At the r2SCAN+rVV10 level, Se53Sb20Te17As10 glass (remark: a learned potential made the glass; this method failed its lab check; its conductivities tend to be low) shows an Allen-Feldman thermal conductivity at room temperature of 0.153 W/(m K) and a coefficient of thermal diffusivity at room temperature of 0.119 mm²/s.

According to r2SCAN+rVV10, S79Ge21 glass (remark: a learned potential made the glass; this method failed its lab check; its conductivities tend to be low) has an Allen-Feldman thermal conductivity at room temperature of 0.162 W/(m K) and a coefficient of thermal diffusivity at room temperature of 0.123 mm²/s.